A Dy-for-Sn substitution in AlSnSbO6 (P-31c) was studied in r2SCAN with HSE06 band edges (remark: further charges may be stable), where its N_unpaired (excluding 4f, q = 0) equals 1 and its N_unpaired (excluding 4f, q = -1) equals 0.00.
Within r2SCAN with HSE06 band edges, a Gd-for-Al substitution in 4H-AlN (crystallographic site 2a located at 0, 0, 0) is found to have a N_unpaired (excluding 4f, q = +1) of 1 and a N_unpaired (excluding 4f, q = 0) of 0.00.